First-principles data

## Zr$_6$PtSb$_2$ (space group P-62m)
DFT (r2SCAN) results
conventional cell volume: 198.2 Å³
number of atoms in the cell: 9

## Rb$_7$AuO$_2$I$_2$ (space group Imm2)
r²SCAN+rVV10 results
conventional cell volume (24 atoms): 933.6 Å³
volume per atom: 38.90 Å³